Calculated properties

crystal; symmetry; method; remark; result
chromium diarsenide; Pnnm; r²SCAN; "not the ground state; doubtful: it relaxed to a cell whose proportions differ from the given one's by over 8%"; wavenumber of the lowest-lying optical phonon at the Brillouin zone centre (negative if imaginary) 93.00 cm-1
CaScAuSn; F-43m; r²SCAN; -; "Im ε_inter at ħω = 0.5 eV 20; Im ε_inter at ħω = 0.75 eV 28; Im ε_inter at ħω = 1 eV 37; Im ε_inter at ħω = 1.25 eV 21; Im ε_inter at ħω = 1.5 eV 17; Im ε_inter at ħω = 2 eV 14"